DFT results

| crystal | space group | theory | remark | result |
|---|---|---|---|---|
| AlInP₂ | I-42d | PET-MAD-S 1.6 (machine-learned potential) | - | unit-cell volume 366.9 Å³; number of formula units Z 4; volume per atom 22.93 Å³ |
| TiNb2AlC2 | P63/mmc | DFT (PBEsol) | - | cell volume (12 atoms) 153.9 Å³ |
| Sr2Mg2Zn2Si3Ge | C2 | PET-MAD-S 1.6 (machine-learned potential) | - | volume of the conventional unit cell (20 atoms) 417.2 Å³ |
| AlTlS₂ | C2/c | DFT (r2SCAN) | - | unit-cell volume (16 atoms) 410.6 Å³ |
| Ti8CuAg3 | P4/mmm | DFT (r2SCAN) | - | volume of the conventional unit cell (12 atoms) 199.2 Å³ |
| Co₁₂PaB₆ | R-3m | DFT (r2SCAN) | - | unit cell volume (hexagonal axes) 552.9 Å³; number of formula units Z 3 |
| NiAg₂F₄ | Pbam | DFT (r2SCAN) | - | cell volume V 179.9 Å³; number of atoms in the cell 14 |
| KBr₃ | Pbcn | r²SCAN+rVV10 | - | volume of the conventional unit cell 547.0 Å³; number of formula units Z 4 |
| VFe3 | Pm-3m | MS-B86bl | doubtful | volume of the conventional unit cell (4 atoms) 44.49 Å³ |
| Bi₂SSe₂ | C2/m | DFT-LDA | - | unit cell volume (Z = 2) 261.2 Å³ |
| GaIn₂LiI₄ | P2/m | DFT (r2SCAN) | - | unit cell volume 294.0 Å³; number of atoms in the cell 8 |
| Ga₅AgGd₃ | P-62m | DFT (r2SCAN) | - | unit cell volume (Z = 1) 189.4 Å³ |
| SnSi2 | Imma | GFN1-xTB (tight binding) | - | unit cell volume (Z = 4) 223.0 Å³ |
| LaMnPS | P4/nmm | DFT (PBEsol) | - | unit cell volume 143.5 Å³; number of atoms in the cell 8; volume per atom 17.94 Å³ |
| Mg₆SSe₄Te | P3m1 | PET-OMat-S (machine-learned potential) | - | unit cell volume (12 atoms) 329.3 Å³ |
| Pd2ZnIn4 | R-3m | DFT (r2SCAN) | - | conventional cell volume (hexagonal axes) 448.8 Å³; number of formula units Z 3 |